Calculated properties

crystal, symmetry, theory, result
monoclinic Mn₂P₂S₇, "C2, #5", r2SCAN, single-crystal elastic constant C46 2.0 GPa
Bi2NiGaO6, R3, r2SCAN+U, single-crystal elastic constant C15 -4.7 GPa
CsSmO2, P63/mmc, r2SCAN, single-crystal elastic constant C11 178 GPa; single-crystal elastic constant C12 56.5 GPa; single-crystal elastic constant C13 33.2 GPa; single-crystal elastic constant C33 136 GPa; single-crystal elastic constant C44 20.7 GPa
Hf3Fe2Zn, P4/mmm, r2SCAN, single-crystal elastic constant C11 231 GPa; single-crystal elastic constant C12 81.3 GPa; single-crystal elastic constant C13 90.2 GPa; single-crystal elastic constant C33 217 GPa; single-crystal elastic constant C44 59.3 GPa; single-crystal elastic constant C66 64.8 GPa